Q: What does DFT (PBEsol) give for Ta3SbS10 (space group P4mm)?
A: The volume of the conventional unit cell (Z = 1) is 524.2 Å³.

Task: estimate the r²SCAN+rVV10 result for CsAg2VSeS3 (space group Ama2).
Answer: volume of the conventional unit cell (Z = 4) 866.2 Å³ and volume per atom 27.07 Å³

Q: What does SCAN give for AlSb?
A: The volume of the conventional unit cell (Z = 4) is 235.2 Å³ and the volume per atom is 29.40 Å³.

Task: estimate the DFT (r2SCAN) result for VRh3Ge2 (space group Pmn21).
Answer: volume of the conventional unit cell 170.0 Å³, number of formula units Z 2 and volume per atom 14.17 Å³

Task: estimate the DFT (r2SCAN) result for RbScOSe (space group Pmm2).
Answer: volume of the conventional unit cell (4 atoms) 107.3 Å³

Q: What does DFT (r2SCAN) give for Nb6PtCu (space group Pm-3)?
A: The volume of the conventional unit cell is 135.8 Å³ and the number of atoms in the cell is 8.

Q: What does DFT (r2SCAN) give for GdLu7Mo12O48 (space group P1)?
A: The volume of the conventional unit cell is 884.0 Å³ and the number of atoms in the cell is 68.

Q: What does SevenNet-0 (machine-learned potential) give for Sr2SnO4 (space group Cmce)?
A: The volume of the conventional unit cell (Z = 4) is 431.4 Å³ and the volume per atom is 15.41 Å³.

Task: estimate the r²SCAN+rVV10 result for CdHg4S3Te2 (space group R3m).
Answer: volume of the conventional unit cell (hexagonal axes) 870.7 Å³ and number of formula units Z 3

Task: estimate the DFT (PBEsol) result for Hg6S5Te (space group C2).
Answer: volume of the conventional unit cell 641.0 Å³, number of formula units Z 2 and volume per atom 26.71 Å³

Task: estimate the DFT (PBE) result for PdAu3 (space group C2/m).
Answer: volume of the conventional unit cell (16 atoms) 275.8 Å³

Q: What does DFT (PBE) give for AgBiGe2P4 (space group I-4)?
A: The volume of the conventional unit cell (16 atoms) is 384.3 Å³ and the volume per atom is 24.02 Å³.

Q: What does MS0 give for Sc2S (space group P63mc)?
A: The volume of the conventional unit cell is 125.2 Å³ and the number of atoms in the cell is 6.

Q: What does DFT (r2SCAN) give for NaAg2(HF2)F2 (space group Fmm2)?
A: The volume of the conventional unit cell (32 atoms) is 456.3 Å³ and the volume per atom is 14.26 Å³.

Task: estimate the DFT (r2SCAN) result for KInMo2O8 (space group R-3).
Answer: volume of the conventional unit cell (hexagonal axes) 571.7 Å³ and number of atoms in the cell 36

Task: estimate the DFT (PBEsol) result for Sr2Rh4CuSb3 (space group P-4m2).
Answer: volume of the conventional unit cell (Z = 1) 205.2 Å³